Computed values

ZrTiSnC [P-3m1] | r2SCAN meta-GGA | bulk elastic modulus 139 GPa
sodium cerium osmium hydride NaCeOsH6 [F-43m] | r2SCAN meta-GGA | electron density-of-states effective mass 30 m₀ | N_c at 300 K 4e+21 cm^-3 | energy distance to the next-lowest conduction band with the same spin orientation 0.00 eV | energy separation to the opposite-spin conduction band minimum 0.49 eV | hole effective mass 15 m₀ | valence-band density-of-states effective mass 19 m₀
C2H5KN3O4PS [P-1] | r2SCAN+rVV10 shifted to the HSE06 gap | zero-frequency electronic refractive index 1.67 | clamped-ion dielectric permittivity ε(∞) 2.80 | n at 589 nm 1.70 | static electronic birefringence 0.221 | 589 nm birefringence 0.237 | Abbe no. 41
bismuth tin oxide Bi12SnO20 [I23], (110) surface | r2SCAN meta-GGA | surface energy 0.57 J/m²
cesium cadmium uranium sulfide Cs2CdU3S8 [R3m] | r2SCAN+rVV10 shifted to the HSE06 gap | calculated onset energy in excess of the band gap E_g 0.07 eV | lowest photon energy with direct absorption coefficient α_dir ≥ 10 μm⁻¹ 2.34 eV | direct optical absorption coefficient α at λ = 589 nm 0.00 per μm | ideal solar conversion efficiency of a 0.5 micron thick PV cell without phonon-assisted absorption 17.5 %
Mg2LuSbO6 [R3], on the lattice of Mg2ScSbO6 | WC | calculated band gap 3.45 eV
Ca2(O2)F2 (110) surface [C2/m], F termination above Ca, from the bulk band edges | HSE06 hybrid DFT | surface electron affinity χ 1.55 eV
Si–Zr–O glass (29 at.% Si, 4.3 at.% Zr and 66.7 at.% O) | r2SCAN+rVV10 (remark: a learned potential made the glass) | density ρ 2.524 g/cm3 | E-modulus 59.307 GPa | average cation coordination number 4.105 | average bond length 1.678 Å | energy of formation -3.037 eV atom⁻¹
Na2MgCrH6 [P4/mmm] | r2SCAN meta-GGA | reflectance at 450 nm 7 % | reflectance at 550 nm 5 % | reflectance at 633 nm 10 % | reflectance at 650 nm 16 %
B2 CaTl | ab initio molecular dynamics (r2SCAN, at a learned potential's melting point) (remark: with its light atoms made heavier) | AIMD mean atomic diffusivity in the liquid at the calculated T_m 2.6 10⁻⁵ cm²/s
lithium scandium plutonium sulfide LiScPu2S4 [P2/m] | r2SCAN meta-GGA | bulk resistivity times mean free path along the axis where the product is largest 494 ×10⁻¹⁶ Ω m²
VRu3 intermetallic [I4/mmm] | PET-OMat-S (machine-learned potential) | volume 13.7 A^3/atom
Cs4UO2(CO3)3 [C2/c] | r2SCAN meta-GGA | calculated band gap 2.51 eV
α-NaMnO2, absolute temperature 600 K | r2SCAN+U | grain-interior phonon thermal conductivity parallel to a at 100 nm grain size 3.2 W m-1 K-1 | lattice thermal conductivity along the b axis within a single 100 nm grain 11 W m-1 K-1 | κ_L ∥ c (within one 100 nm grain) 2.3 W m-1 K-1
Ca2CoWO6 [P21/c] | r2SCAN+U | electric field gradient (EFG) V_zz at calcium nuclei -2.17 ×10²¹ V/m² | Ca quadrupolar asymmetry parameter η_Q 0.29 | abs(C_Q) for Ca 2.14 MHz | highest nuclear quadrupole resonance frequency of calcium 0.456 MHz | electric field gradient (EFG) V_zz at cobalt nuclei 10.0 ×10²¹ V/m² | Co quadrupolar asymmetry parameter η_Q 0.31
CaTiGeO5 [C2/c], n-type conduction | HSE06 with spin–orbit coupling | thermoelectric power (TEP) at 300 K with doping of 1e+18 per cubic centimetre -516 μV K⁻¹ | thermoelectric power (TEP) at 300 K with doping of 1e+19 per cubic centimetre -320 μV K⁻¹ | thermoelectric power (TEP) at 300 K with doping of 1e+20 per cubic centimetre -147 μV K⁻¹ | thermoelectric power (TEP) at 300 K with doping of 1e+21 per cubic centimetre -66 μV K⁻¹
YAgCr2O8 [I-4], at 300 K | r2SCAN meta-GGA | cubic force at classical thermal amplitudes (% of harmonic) 14 | % of heat-carrying phonon scattering from 4ph processes 12 | coherence contribution to lattice thermal conductivity in percent 17
CuBr-IV [P4/nmm] | r2SCAN+rVV10 | formation energy from the elements -0.30 eV atom⁻¹ [experiment: CuBr (F-43m): formation enthalpy = -104.6 kJ/mol (298 K)]
cesium manganese oxide Cs2MnO4 [Pnma] | r2SCAN+U | hull distance 0.0 meV atom⁻¹ | density ρ 4.32 g/cm3
tantalum nickel phosphide Ta2NiP [P21/m] | r2SCAN meta-GGA | absorptive part of the interband relative permittivity at 3 eV 16 | absorptive part of the interband relative permittivity at 5 eV 12
rubidium plutonium vanadium oxide Rb3PuV2O8 [P-3m1] | r2SCAN+U | nearest-neighbour V–O distance 1.65 Å | nearest-neighbour Pu–O distance 2.34 Å | nearest-neighbour Rb–O distance 2.71 Å
ScVRh4Ga2 intermetallic [P4/mmm] | r2SCAN meta-GGA | abs(C_Q) for V 7.82 MHz | highest nuclear quadrupole resonance frequency of vanadium 1.68 MHz | electric field gradient (EFG) V_zz at rhodium nuclei 1.21 ×10²¹ V/m² | Rh quadrupolar asymmetry parameter η_Q 0.75
Tl2MnHf2S6 [C2/m] | r2SCAN meta-GGA | avg. Bader vol. (Tl) 30.3 Å3 | avg. Bader vol. (Mn) 11.6 Å3 | avg. Bader vol. (Hf) 12.2 Å3 | avg. Bader vol. (S) 28.0 Å3
gallium sulfide GaS [R-3m], sheared by +1.5% between the [11-20] and [0001] axes | HSE06+D3 | frequency of the lowest Γ-point optical mode (negative values denote imaginary frequencies) 74.87 cm-1